[r2SCAN meta-GGA] K2TlPu3O12 (space group No. 166): total magnetic moment per formula unit = 1.00 μB
[r2SCAN+rVV10] Ca6Tl5 (space group No. 71) (remark: the magnetic order is undecided): magnetic moment = 0.73 μB per formula unit